| crystal | symmetry | case | method | remark | result | experimental value |
|---|---|---|---|---|---|---|
| AlF3 | P4/nmm | - | DFT-r2SCAN | - | phonon free energy Fph(50 K) 71 meV atom⁻¹; phonon free energy Fph(100 K) 70 meV atom⁻¹; phonon free energy Fph(200 K) 63 meV atom⁻¹; phonon free energy Fph(298 K) 48 meV atom⁻¹; phonon free energy Fph(600 K) -31 meV atom⁻¹; phonon free energy Fph(1000 K) -191 meV atom⁻¹ | - |
| Ti2NbRh | P4/mmm | - | DFT-r2SCAN | - | CIE 1976 lightness 80; CIELAB a* 1; CIELAB b* 7; CIELAB chroma C* 7 | - |
| trigonal ordered Si0.5Ge0.5 | P3m1, No. 156 | pressure: 4.5 GPa | DFT-HSE06 | - | theoretical band gap 0.96 eV | Si0.5Ge0.5 (alloy, amorphous): optical gap 1.45 eV (film, hydrogenated a-Si,Ge:H, about 50 at.% Ge, glow discharge, Tauc plot) |
| monoclinic Ac2ScVO6 (actinium scandium vanadium oxide) | P21/c, No. 14 | - | r2SCAN+U | - | density of states effective mass for electrons 2.9 m_e; 300 K effective density of conduction-band states NC 1.2e+20 per cm³; energy distance to the next-lowest conduction band with the same spin orientation 0.93 eV; effective hole mass 16 m_e; mdh* 17 m_e; valence band effective density of states Nv at 300 K 1.7e+21 per cm³ | - |
| trigonal CsVMo2O8 (cesium vanadium molybdenum oxide) | P-3m1, No. 164 | - | DFT-PBEsol | - | largest on-site spin moment 1.323 Bohr magnetons | - |
| monoclinic FeRhIr2 intermetallic | C2/m, No. 12 | - | DFT-r2SCAN | - | electronic density of states N(EF) with SO coupling 0.80 per eV per atom; E_coh (SOC) 5.77 eV/atom | - |
| orthorhombic Pt5Al intermetallic | Cmmm, No. 65 | - | DFT-r2SCAN | - | interband part of Im ε(ω) at a photon energy of 0.5 eV 85; interband part of Im ε(ω) at a photon energy of 0.75 eV 66; interband part of Im ε(ω) at a photon energy of 1 eV 49; interband part of Im ε(ω) at a photon energy of 1.25 eV 39; interband part of Im ε(ω) at a photon energy of 1.5 eV 38; interband part of Im ε(ω) at a photon energy of 2 eV 29 | - |
| orthorhombic CaP4O11 | Cmce, No. 64 | Cl-for-O substitution (Cl_O), 8f site at (0, 0.13, 0.4), most favorable growth conditions for the defect | r2SCAN with HSE06 band edges | - | E_f(q = +1, EF = E_VBM) -2.25 eV; E_f(q = 0, EF = E_VBM) 1.99 eV; E_f(q = -1, EF = E_VBM) 5.93 eV | - |
| triclinic KHC4O4Cl2 | P1, No. 1 | - | DFT-r2SCAN | - | single-crystal elastic constant C44 10.2 GPa; single-crystal elastic constant C55 15.1 GPa; single-crystal elastic constant C66 9.9 GPa; single-crystal elastic constant C14 0.0 GPa; single-crystal elastic constant C15 -6.8 GPa; single-crystal elastic constant C16 2.3 GPa | - |
| tetragonal LaAuBi2 intermetallic | P4/nmm, No. 129 | - | r2SCAN+rVV10 | - | Bi 6s electron count per atom (filled states) 1.7; band center ε_6s − EF of occupied Bi states -10.96 eV; Bi 6p electron count per atom (filled states) 3.3; band center ε_6p − EF of occupied Bi states -2.58 eV | - |
| hexagonal Ti(0001) on top of tetragonal BaCu2O2(100) | - | - | r2SCAN+rVV10 | - | smallest cross-interface atomic separation 1.91 Å; interface dipole Δ 2.58 eV | - |
| orthorhombic TiTeSe4 | Imma, No. 74 | - | r2SCAN+SOC | The undoped crystal's own electrons and holes change the coefficient by 10 μV/K or more up to 10¹⁸ per cm³ at 300 K, up to 10¹⁹ at 600 K and up to 10²⁰ at 900 K, and the second set's often at heavier doping and lower temperature too. Those values hang on the gap, and on giving electrons and holes the same relaxation time. r2SCAN usually makes a gap too narrow. HSE06 gives these bands a gap of 0.45 eV | intrinsic σ/τ at 300 K 0.067 ×10¹⁸ per Ω m s; intrinsic σ/τ at 600 K 0.86 ×10¹⁸ per Ω m s; intrinsic σ/τ at 900 K 2.7 ×10¹⁸ per Ω m s | - |
| monoclinic CoNbO4 (cobalt niobium oxide) | C2/m, No. 12 | Co-site vacancy (V_Co) | r2SCAN with HSE06 band edges | - | no. of unpaired e⁻ (charge 0) 1; no. of unpaired e⁻ (charge -1) 2; no. of unpaired e⁻ (charge -2) 1; no. of unpaired e⁻ (charge -3) 0.00 | - |
| cubic Ho2Fe2O7 (holmium iron oxide) | Fd-3m, No. 227 | - | r2SCAN+U | - | C_abs/V of a small sphere in water (400–700 nm) 12 μm²/μm³; C_abs/V of a small sphere in water (700–1350 nm) 15 μm²/μm³ | - |
| hexagonal KZnSb (potassium zinc antimonide) | P-6m2, No. 187 | - | r2SCAN+rVV10 | - | energy above the hull (EAH) 13 meV atom⁻¹; atomisation energy per atom 2.29 eV/atom; mass per unit volume 4.07 g/cm³; formation energy per atom including spin-orbit coupling -0.486 eV/atom | - |
| AlGa3PAs2Sb | P1 | - | DFT-PBEsol | - | E_form -0.28 eV/atom | - |
| tetragonal ordered Mg0.5Zn0.5S | I41/amd, No. 141 | - | DFT-PBEsol | - | atomic volume 16.6 Å^3/atom | - |
| orthorhombic TaIrSi2 (tantalum iridium silicide) | Pmc21, No. 26 | - | PET-OMat-S (machine-learned potential) | - | E_form -0.29 eV/atom | - |
| rhombohedral NaAg2YCl6 (sodium silver yttrium chloride) | R3, No. 146 | - | r2SCAN+SOC | - | spin splitting of the valence band 12 meV; k-linear spin-splitting coefficient of the valence band 0.15 eV Å; energy separation of the spin-split conduction bands 0.00 meV | - |
| Na2TlPaTe4 | P2/m | - | r2SCAN+rVV10 shifted to the HSE06 gap | - | static index of refraction (electronic only) 2.86; electronic contribution to the dielectric constant 8.17; real part of the complex refractive index at 589 nm 3.45; Δn(λ → ∞) 0.434; double refraction for 589 nm light 0.764; direct absorption onset at α = 1 μm⁻¹ 1.54 eV | - |
| NaAuBr4·2H2O | Pnma | - | r2SCAN+rVV10 | - | bulk-to-shear modulus ratio 2.63; longitudinal wave speed cL 2.47 km/s; shear-wave speed cs 1.24 km/s; average sound velocity 1.39 km/s; Debye temperature (ΘD) 158 K; minimum lattice contribution to the thermal conductivity 0.40 W/(m·K) | - |
| bilayer of CdInGaS4 | - | - | r2SCAN+rVV10 | this method failed a lab check: work of separation | work of separation 0.26 J/m² | - |
| RbKTe5 | Cm | - | r2SCAN+SOC | - | spin splitting of the valence band 0.00 meV; k-linear spin-splitting coefficient of the valence band 0.06 eV Å; energy separation of the spin-split conduction bands 12 meV | - |
| orthorhombic Fe5Al3 intermetallic | Cmmm, No. 65 | +1.5% strain along [001], no Poisson relaxation | PET-OMat-S (machine-learned potential) | - | ΔE vs. the undeformed cell 2.154 meV atom⁻¹; uniaxial stress (tension positive) 3.887 GPa | - |
| orthorhombic calcium dioxide | Pna21, No. 33 | - | DFT-r2SCAN | - | powder SHG coefficient 3.18 pm/V; max. d_SHG (all polarizations parallel) 5.93 pm/V; Miller's delta 0.295 pm/V | - |
| trigonal Na2RhO2F | P-3m1, No. 164 | - | DFT-HSE06 | - | theoretical band gap 3.34 eV | - |
| TlSrMnI5 | C2/c | - | r2SCAN+U+rVV10 | - | principal component of the electric field gradient at the manganese site -1.16 ×10²¹ V/m²; asymmetry parameter η of the Mn EFG tensor 0.46; absolute value of eQV_zz/h at the manganese nucleus 9.26 MHz; highest ν_NQR(Mn) 2.68 MHz | - |
| orthorhombic BaCrS3 (barium chromium sulfide) | Pnma, No. 62 | - | DFT-r2SCAN | metallic, and in good metals electrons carry most of the heat | bulk-to-shear modulus ratio 4.77; longitudinal wave speed cL 3.82 km/s; shear-wave speed cs 1.55 km/s; average sound velocity 1.75 km/s; Debye temperature (ΘD) 186 K; minimum lattice contribution to the thermal conductivity 0.49 W/(m·K) | - |
| Sc2CoAuGa4 | Amm2 | - | DFT-r2SCAN | metallic, and in good metals electrons carry most of the heat | bulk-to-shear modulus ratio 2.04; longitudinal wave speed cL 4.94 km/s; shear-wave speed cs 2.69 km/s; average sound velocity 3.00 km/s; Debye temperature (ΘD) 351 K; minimum lattice contribution to the thermal conductivity 0.89 W/(m·K) | - |
| alpha-platinic oxide | P63mc, No. 186 | interstitial Pt (Pt_i), atomic chemical potentials pinned by the products of host decomposition | r2SCAN+rVV10 with HSE06 band edges | further charges may be stable | formation energy with the Fermi level at midgap 4.69 eV | - |
| monoclinic Zn(BF4)F | C2/c, No. 15 | - | DFT-r2SCAN | - | single-crystal elastic constant C46 -3.1 GPa | - |
| P-phase copper(I) tetrathiomolybdate | - | H at an interstitial site (H_i) | r2SCAN+rVV10 with HSE06 band edges | - | zero-phonon line for hole capture in charge state 0 1.00 eV; lattice relaxation energy for hole capture by the 0 charge state 0.17 eV; ⟨ħω⟩ (h⁺ capture, initial q = 0) 46 meV; vertical emission energy for radiative hole capture by the 0 state 0.83 eV; photoluminescence linewidth at 300 K for recombination of a valence-band hole with the defect in charge state 0 0.24 eV | - |